Computed values

CdZnSe2 in P-3m1 was studied in rev-vdW-DF2, where its volume of the conventional unit cell equals 206.8 Å³, its number of atoms in the cell equals 8 and its volume per atom equals 25.85 Å³. Within DFT (r2SCAN), Mg2FeBr6 in Fm-3m is found to have a unit cell volume of 970.8 Å³ and a number of formula units Z of 4. NaCuPS4 in I-4 was studied in WC (remark: doubtful), where its unit cell volume (Z = 2) equals 308.2 Å³. PbSnSTe in Cm was studied in DFT-PBEsol, where its conventional cell volume equals 900.6 Å³ and its number of atoms in the cell equals 32. Sr2FeWSe6 in Fm-3m was studied in PET-OMat-S (machine-learned potential), where its unit cell volume (40 atoms) equals 1003 Å³. ordered Ba0.5Sr0.5TaO3 in P4/mmm was studied in DFT-PBE, where its unit cell volume equals 137.6 Å³ and its number of atoms in the cell equals 10. GaAl3N4 in C2/m was studied in SevenNet-0+D3(BJ) (machine-learned potential), where its conventional cell volume equals 320.1 Å³ and its number of formula units Z equals 4. RhIr3Ge4 in Pm was studied in DFT (r2SCAN), where its cell volume (8 atoms) equals 124.2 Å³. MgGa2SSe3 in P1 was studied in hybrid DFT (HSE06), where its unit cell volume equals 173.9 Å³, its number of formula units Z equals 1 and its volume per atom equals 24.84 Å³. Within DFT-PBE, Sr3Tl2Ge in Cmcm is found to have a conventional cell volume of 829.7 Å³ and a number of formula units Z of 4. Within r2SCAN+rVV10, Rb3Ca2UTe6 in C2/m is found to have a volume of the conventional unit cell (Z = 2) of 904.6 Å³. Within DFT (r2SCAN), Y3WAl3Ge2 in P-62m is found to have a cell volume of 183.4 Å³, a number of atoms in the cell of 9 and a volume per atom of 20.38 Å³. Within DFT-PBEsol, SrYAgIn in I-4m2 is found to have a unit cell volume (Z = 2) of 215.5 Å³ and a volume per atom of 26.94 Å³. LiCa3OsO6 in R-3c was studied in DFT (r2SCAN), where its unit-cell volume (hexagonal axes) equals 797.3 Å³ and its number of atoms in the cell equals 66. Within DFT (r2SCAN), Cs4BaSr3As4O12 in P3 is found to have a volume of the conventional unit cell of 508.6 Å³ and a number of formula units Z of 1. Within r2SCAN+U, V2NF3 in P4/mmm is found to have a unit cell volume of 66.24 Å³, a number of atoms in the cell of 6 and a volume per atom of 11.04 Å³.